formula & space group & functional & electronic heat capacity coefficient γ [mJ/(mol K²)] \\
\hline
TiIrRhIn & I$\bar{4}$m2, No. 119 & PBEsol+DMFT & 3.052 \\